With r²SCAN, we obtain for the (100) surface of epsilon-Ti2N (P42/mnm) (ending in Ti over N) a shift of the outer Ti atoms toward the vacuum, relative to the slab midplane of -0.25 angstrom. With r²SCAN, we obtain for the (010) surface of BaBiO2I (Cmcm) (ending in half a plane of I over Ba and Bi) a shift of the outer I atoms toward the vacuum, relative to the slab midplane of -0.25 angstrom. With r²SCAN, we obtain for the (001) surface plane of monoclinic Ba$_6$Ga$_2$O (barium gallium oxide) (P2$_1$/c, No. 14) (a half layer of O termination above 2 Ba) a shift of the outer O atoms toward the vacuum, relative to the slab midplane of -0.58 angstrom. With r²SCAN, we obtain for the (100) surface plane of olivine-type calcium thiosilicate (Ca termination above 2 S) a shift of the outer Ca atoms toward the vacuum, relative to the slab midplane of -1.28 angstrom. Calculations on the (110) surface of Ru4Al3B2 (P4/mmm) (ending in B over RuAl2) with r²SCAN yield a shift of the outer B atoms toward the vacuum, relative to the slab midplane of -0.21 angstrom. Calculations on the (001) surface plane of tetragonal Zr$_2$NiPdCu$_2$In$_2$ (P$\bar{4}$m2, No. 115) (a half layer of PdCu termination above ZrIn) with r²SCAN yield a shift of the outer Pd atoms toward the vacuum, relative to the slab midplane of -0.15 angstrom and a shift of the outer Cu atoms toward the vacuum, relative to the slab midplane of -0.24 angstrom. Calculations on the (100) surface plane of tetragonal La$_2$YSi$_2$ (lanthanum yttrium silicide) (P4/mbm, No. 127) (a half layer of Y termination above Si) with r²SCAN yield a shift of the outer Y atoms toward the vacuum, relative to the slab midplane of -0.21 angstrom. With r²SCAN, we obtain for the (001) surface plane of orthorhombic Ba$_2$VN$_3$ (barium vanadium nitride) (Cmce, No. 64) (N termination above Ba) a shift of the outer N atoms toward the vacuum, relative to the slab midplane of -0.10 angstrom.